## Sc2Sn5Ge in Amm2
DFT (r2SCAN) results
remark: doubtful: the cell and its end members may not have kept one structure
ΔE_mix vs. P63/mmc ScGe3 and P63/mmc ScSn3: -27.74 meV per atom